First-principles data

formula	space group	theory	energy relative to the ordered P2/m structure [meV atom⁻¹]
orthorhombic SrMgSn2Se4	Cmmm	r2SCAN meta-GGA	-64.26